Computed values

| Crystal | Space group | Case | Theory | Result |
|---|---|---|---|---|
| Ta2NbB2 | P4/mbm, #127 | start: r²SCAN | G₀W₀@r²SCAN | τe at 2 eV (G₀W₀) 17.9 fs; G0W0 electron inelastic mean free path at 2 eV 10.7 nm; G0W0 quasiparticle lifetime of holes 2 eV below the Fermi level 9.1 fs; hot-hole inelastic mean free path λh at 2 eV from one-shot GW 2.8 nm; G0W0 electron inelastic mean free path at 5 eV 1.0 nm |
| AgAcPH | P4/nmm, #129 | shear strain of +3.6% between the [100] and [001] directions | DFT-HSE06 | calculated E_gap 0.5 eV |
| BaY4S6 | Cmcm, #63 | - | DFT-r2SCAN | volume-normalized absorption cross section of a small nanosphere in water (400–700 nm) 7.1 μm²/μm³; volume-normalized absorption cross section of a small nanosphere in water (700–1350 nm) 22 μm²/μm³ |
| VNb2 | I4/mmm | - | BEEF-vdW | V/N 17 Å^3/atom |
| popovite (Cu5As2O10) | - | neutral Cu-on-As antisite, 34-atom simulation cell | r²SCAN+rVV10 | calculated HOMO-LUMO energy gap ΔEHL 0.018 eV |
| KDyS2 | R-3m, #166 | 600 K | r²SCAN+rVV10 | lattice contribution to the thermal conductivity 2.4 W/(m K); phonon thermal conductivity of the isotopically pure crystal 2.5 W/(m K); κL at 100 nm grain size 1.9 W/(m K); thermal diffusivity α (lattice only) 1.5 mm²/s; heat capacity at constant volume (Cv) 1.61 MJ/(m³ K); anharmonic linewidth/frequency (heat-capacity-weighted, %) 3.4 |
| AgIn5S8 | C2, #5 | - | r²SCAN+rVV10 | bulk modulus 35 GPa |
| Ni2AlTe | P4/nmm, #129 | - | r²SCAN+rVV10 | V/N 17 Å^3/atom |
| Y2Fe8Os3Be6 | R-3m | - | DFT-r2SCAN | maximum local magnetic moment 2.72 μB; saturation magnetic polarisation Js 0.95 T; absolute value of the spin polarization at EF 31 %; E(lowest non-FM order) − E(FM) 30 meV per magnetic atom |
| ZnB2O4 | C2/c, #15 | 600 K | DFT-r2SCAN | lattice contribution to the thermal conductivity 5.4 W/(m K); phonon thermal conductivity of the isotopically pure crystal 5.5 W/(m K); κL at 100 nm grain size 4.9 W/(m K); thermal diffusivity α (lattice only) 1.3 mm²/s; heat capacity at constant volume (Cv) 4.25 MJ/(m³ K); anharmonic linewidth/frequency (heat-capacity-weighted, %) 3.5 |
| YRhSi | Pnma, #62 | - | DFT-r2SCAN | Drude plasma frequency in the a direction 2.5 eV; ħω_p,b 3.5 eV; ωp (E ∥ c) 2.8 eV |
| Pb2TiRuO6 | P4/mmm | - | DFT-PBEsol | calculated E_gap 0.0 eV |
| Sr2ZnSnN | P21/m, #11 | - | r²SCAN+rVV10 | N(EF) including spin-orbit coupling 0.42 per eV per atom |
| Ta2Co7 | C2/m, #12 | - | DFT-HSE06 | net spin moment 1.3 μB/atom |
| Sc2Mg2Co | I4/mmm, #139 | - | r²SCAN+rVV10 | ΔEf -0.2 eV/atom |
| ZrMn3B2 | P6/mmm, #191 | - | DFT-r2SCAN | V/N 11 Å^3/atom |